AlTi₃S₆ (P-1) | r2SCAN | convex hull distance ΔE_hull: 59 meV/atom | cohesion energy: 5.02 eV/atom | ρ_calc: 3.36 g cm⁻³
KAlAs₂O₇ (P-1) | r2SCAN | convex hull distance ΔE_hull: 0.0 meV/atom | cohesion energy: 4.71 eV/atom | ρ_calc: 3.69 g cm⁻³; vs experimental value: density = 3.712 g/cm³ (triclinic, calculated from lattice parameters, X-ray diffraction)
NaThON (R-3m) | r2SCAN | convex hull distance ΔE_hull: 81 meV/atom | cohesion energy: 5.75 eV/atom | ρ_calc: 7.69 g cm⁻³ | DFT+SOC formation energy: -2.090 eV/atom
RbK₃Sb₂O₅ (Cm) | r2SCAN | convex hull distance ΔE_hull: 16 meV/atom | cohesion energy: 3.71 eV/atom | ρ_calc: 3.63 g cm⁻³ | DFT+SOC formation energy: -1.651 eV/atom
TlFe₂AuCl₈ (P-1) | r2SCAN+U+rVV10 | convex hull distance ΔE_hull: 71 meV/atom | ρ_calc: 4.10 g cm⁻³ | DFT+SOC formation energy: -0.874 eV/atom
KNdTe4 (P4/nbm) | r2SCAN+rVV10 (remark: 4f levels left out) | convex hull distance ΔE_hull: 0.0 meV/atom | ρ_calc: 5.54 g cm⁻³ | DFT+SOC formation energy: -1.127 eV/atom
YbPS4 (I41/acd) | r2SCAN | convex hull distance ΔE_hull: 0.0 meV/atom | cohesion energy: 3.93 eV/atom | ρ_calc: 4.04 g cm⁻³ | DFT+SOC formation energy: -1.067 eV/atom
CsZnPuCl₆ (P312) | r2SCAN+U | convex hull distance ΔE_hull: 55 meV/atom | ρ_calc: 3.49 g cm⁻³